* Ba2CuMgMn2F14 in P-1: r2SCAN+U convex hull distance ΔE_hull 26 meV/atom, mass density 4.65 g cm⁻³
* RbCuH2 in Fddd: DFT-r2SCAN convex hull distance ΔE_hull 0.0 meV/atom, cohesive energy of the solid 2.52 eV/atom, mass density 3.59 g cm⁻³